Formula  Symmetry  System  Method  Remark  Result
beta-Ga2O3  C2/m  Zr on Ga's site next to interstitial O  r²SCAN  -  binding energy (positive if they attract) (Zr_Ga(+1) + O_i(+1) → Zr_Ga–O_i(+2)) -0.07 eV; binding energy (positive if they attract) (Zr_Ga(+1) + O_i(0) → Zr_Ga–O_i(+1)) 0.56 eV; binding energy (positive if they attract) (Zr_Ga(+1) + O_i(-2) → Zr_Ga–O_i(-1)) 2.19 eV
cubic BAs  #216  Be substitutional on B adjacent to an As vacancy (Be$_{B}$–V$_{As}$)  HSE06  Be_B–v_As can rearrange into a lower defect; v_As(0) can rearrange into a lower defect  binding energy (positive if they attract) (Fermi level at mid-gap) 1.39 eV; binding energy (positive if they attract) (between neutral defects) 2.30 eV
cubic Sc$_{2}$O$_{3}$  #206  N substitutional on O adjacent to a Si substitutional on Sc (N$_{O}$–Si$_{Sc}$)  r²SCAN  -  binding energy (positive if they attract) (N_O(+4) + Si_Sc(+1) → N_O–Si_Sc(+5)) 0.28 eV; binding energy (positive if they attract) (N_O(+3) + Si_Sc(+1) → N_O–Si_Sc(+4)) 0.86 eV; binding energy (positive if they attract) (N_O(+2) + Si_Sc(+1) → N_O–Si_Sc(+3)) 0.76 eV; binding energy (positive if they attract) (N_O(+1) + Si_Sc(+1) → N_O–Si_Sc(+2)) 0.75 eV; binding energy (positive if they attract) (N_O(0) + Si_Sc(+1) → N_O–Si_Sc(+1)) 0.68 eV; binding energy (positive if they attract) (N_O(-1) + Si_Sc(+1) → N_O–Si_Sc(0)) 0.71 eV
molybdenite (MoS$_{2}$)  #194  P substitutional on S adjacent to a Ti substitutional on Mo (P$_{S}$–Ti$_{Mo}$)  r²SCAN  -  binding energy (positive if they attract) (P_S(-1) + Ti_Mo(0) → P_S–Ti_Mo(-1)) -0.32 eV; binding energy (positive if they attract) (P_S(-1) + Ti_Mo(-1) → P_S–Ti_Mo(-2)) -0.71 eV